Calculated properties

compound & symmetry & functional & result \\
\hline
Zr2CuAu3Al2 & P3m1 & r²SCAN & average Bader volume per Zr atom 14.3 Å³; average Bader volume per Cu atom 16.3 Å³; average Bader volume per Au atom 25.7 Å³; average Bader volume per Al atom 9.8 Å³ \\
Al$_3$Ni$_6$Ti & #11 & r²SCAN & principal EFG component V$_{zz}$ at the Ti site 1.21 ×10²¹ V/m²; quadrupole asymmetry parameter for titanium 0.11; magnitude of the Ti quadrupole coupling constant 7.24 MHz; highest-frequency Ti NQR line 1.55 MHz \\